cubic ZnS by PBEsol -> unit cell volume 157.7 Å³, number of formula units Z 4
K2PbCl6 (P-3m1) by HISS+SOC -> volume of the conventional unit cell (Z = 1) 275.5 Å³
MoTaSi (Fmmm) by PET-OMAD-S (machine-learned potential) -> volume of the unit cell (24 atoms) 359.8 Å³
SnGe3 (Imm2) by MACE-MPA-0 (machine-learned potential) -> cell volume V (16 atoms) 420.9 Å³